crystal & symmetry & theory & result \\
\hline
rhombohedral Ti$_4$Mn$_4$N & R$\bar{3}$m, #166 & r²SCAN & density 5.81 g/cm³; cohesive energy 4.59 eV/atom; states at Fermi level 0.71 per eV per atom \\
monoclinic Sr$_6$Sn$_2$O & P2$_1$/c, #14 & r²SCAN & mean electron effective mass 0.25 m_e \\